DFT-PBEsol predicts that Zr2CN (Pmmn, no. 59) has a unit cell volume (Z = 4) of 196.3 Å³.

DFT (LDA) predicts that SrCaZr2O6 (Imm2) has a volume of the unit cell of 258.6 Å³ and a number of formula units Z of 2.

DFT (LDA) gives ZnO a unit cell volume of 45.46 Å³ and a number of atoms in the cell of 4.

r2SCAN0 gives RbKNaSb (P63mc) a cell volume V (8 atoms) of 314.0 Å³.

DFT-PBEsol gives SnGeO4 (Cmmm, no. 65) a volume of the conventional unit cell of 129.5 Å³ and a number of formula units Z of 2.

PBEsol+D3 gives RbMgP3O6 (R3, no. 146) a volume of the conventional unit cell (hexagonal axes) of 507.5 Å³ and a number of atoms in the cell of 33.

HSE12s predicts that CaPtAl (P-62m, no. 189) has a unit cell volume (Z = 3) of 178.1 Å³ and a volume per atom of 19.79 Å³.

DFT-PBE gives YLuTa2O8 (P2) a cell volume (Z = 1) of 150.0 Å³.